Simulation summary

The Hg self-interstitial (Hg_i) in cinnabar mercuric telluride (under the most favorable growth conditions for the defect) was studied in r2SCAN+rVV10 with HSE06 band edges (remark: further charges may be stable), where its formation energy with Fermi level in mid gap equals 0.72 eV.
Within DFT-r2SCAN, orthorhombic WMo (Cmmm) is found to have a density of 14.72 g/cm³, an energy above competing phases of 7 meV/atom, a cohesive energy of 6.80 eV/atom and a states at Fermi level of 0.46 per eV per atom.
tetragonal SrSnS2 (P4/mmm) (with the lattice vectors of CaSnS2) was studied in DFT-HSE06, where its lowest optical phonon at the zone centre (negative if imaginary) equals -115.5 cm⁻¹.
A Ca-on-Ge substitution (Ca_Ge) in zinc-blende GeSi was studied in r2SCAN with HSE06 band edges (remark: further charges may be stable), where its unpaired electrons (charge 0) equals 0.00, its unpaired electrons (charge -1) equals 1 and its unpaired electrons (charge -2) equals 0.00.
CsLaMnTe3 (Cmcm) was studied in DFT-HSE06, where its calculated least direct gap equals 2.46 eV and its calculated band gap with spin-orbit coupling equals 2.19 eV.
Within PET-OMAD-S+D3(BJ) (machine-learned potential), hexagonal In2SeS (P-6m2) is found to have an energy of formation of -0.50 eV per atom.
Within DFT-HSE06, SrMg2N2 (P-3m1) is found to have a calculated least direct gap of 2.97 eV and a calculated band gap with spin-orbit coupling of 2.96 eV.
Measurements on Bi12TiO20 (I23) find a refractive index of 2.65 (sillenite, single crystal, at 514 nm, 298 K). Bi12TiO20 (I23) was studied in DFT-r2SCAN, where its powder d equals 4.48 pm/V, its largest d with pump and harmonic polarised alike equals 6.12 pm/V, its refractive index equals 2.389 and its Miller ratio equals 0.043 pm/V.
The (11-20) surface of La2Sc3 (R-3m) (3.4 Å film) was studied in PET-OMat-S (machine-learned potential), where its surface energy equals 1.01 J/m².
Within DFT-r2SCAN, orthorhombic Y2FeNi2 (Immm) (remark: metallic, and in good metals electrons carry most of the heat) is found to have a bulk over shear modulus of 2.69, a longitudinal sound speed of 4.60 km/s, a transverse sound speed of 2.29 km/s, a mean sound speed of 2.57 km/s, a Debye temperature of 291 K and a minimum lattice thermal conductivity of 0.74 W/(m K).
Within r2SCAN+rVV10, I41/amd ThSiO4(110) on R-3m AgInO2(01-12) is found to have a work of separation of 1.12 J/m², a shortest distance across of 2.16 Å and an interface dipole of 0.0686 eV.
Ca2Ta2O7 (Fd-3m) (temperature: 300) was studied in Boltzmann equation in PET-MAD, on a structure that the potential relaxed and DFT didn't, where its mean lattice thermal conductivity at 300 K by the Boltzmann equation in a learned potential equals 3.34 W/(m K), its lattice thermal conductivity in its best direction at 300 K by the Boltzmann equation in a learned potential equals 3.34 W/(m K), its lattice thermal conductivity in its worst direction at 300 K by the Boltzmann equation in a learned potential equals 3.34 W/(m K), its ratio of the best direction's lattice thermal conductivity to the worst's at 300 K by the Boltzmann equation in a learned potential equals 1.00, its mean lattice thermal conductivity with one isotope of each element at 300 K by the Boltzmann equation in a learned potential equals 3.35 W/(m K) and its mean width of the phonons, as a share of their frequency, at 300 K by the Boltzmann equation in a learned potential equals 3.77 %.
monoclinic Sc2Pt2Sn (C2/c) was studied in DFT-r2SCAN, where its states at the Fermi level equals 0.49 per eV per atom.
tetragonal Sr2RhAu3In4 (P-4m2) was studied in DFT-r2SCAN, where its volume equals 24.2 Å³ per atom.
cubic Sr2CuTaO6 (Fm-3m) was studied in DFT-r2SCAN, where its largest spin moment within a sphere equals 1.03 μB.
monoclinic Sn6P2TeSe3 (C2/m) was studied in r2SCAN+rVV10, where its resistivity times mean free path along worst axis equals 22.3 ×10⁻¹⁶ Ω m².